crystal	symmetry	system	method	remark	result
orthorhombic germanium monosulfide	-	Ga-on-Ge substitution (Ga(Ge))	r2SCAN+rVV10 with HSE06 band edges	-	number of unpaired spins in charge state +1 0.00; number of unpaired spins in charge state 0 1; number of unpaired spins in charge state -1 0.00
Ba2 Fe1 In1 O5	Imma	-	r2SCAN+U	-	percent change in lattice parameter a per 1% change in volume 0.33; per cent change in b-axis length for a unit-cell volume change of 1 per cent 0.42; relative change in cell parameter c (%) for a relative volume change of 1% 0.25
F8 Os1 Rb2	Imm2	-	r²SCAN	-	conduction-band effective mass along a 5.2 m_e; electron effective mass me* along the c direction 9.2 m_e
Sr3InGaSi2	Imm2	-	r²SCAN	-	absolute value of eQV_zz/h at the gallium nucleus 5.94 MHz; highest-frequency Ga NQR line 3.02 MHz
monoclinic BiO₂(100) with a tetragonal TiGa₃(112) overlayer	-	-	r2SCAN+rVV10	this method failed a lab check: work of separation	ideal work of separation (W_sep) 2.03 J/m²
Ba3 Br3 N1	C2/m	-	r2SCAN+rVV10	-	DOS effective mass md* of the conduction band 0.40 m_e; CB effective density of states at room temperature 6.3e+18 per cm³; energy separation between the two lowest conduction bands 0.91 eV; valence-band hole effective mass 6.7 m_e; hole density-of-states effective mass 5.5 m_e; valence band effective density of states Nv at room temperature 3.3e+20 per cm³
Hf2 Pd6 Ti1 Zr3	Cmmm	-	DFT-LDA	-	average DOS within approximately ±0.4 eV of the Fermi level 0.999 states/eV per atom
Fe₆₆Co₂₂B₁₂ glass	-	-	r²SCAN	a learned potential made the glass; some cells are partly ordered	cv (harmonic, 100 K) 0.233 J g⁻¹ K⁻¹; cv (harmonic, 150 K) 0.327 J g⁻¹ K⁻¹; cv (harmonic, 200 K) 0.380 J g⁻¹ K⁻¹; cv (harmonic, 250 K) 0.412 J g⁻¹ K⁻¹; cv (harmonic, 300 K) 0.432 J g⁻¹ K⁻¹; cv (harmonic, 400 K) 0.454 J g⁻¹ K⁻¹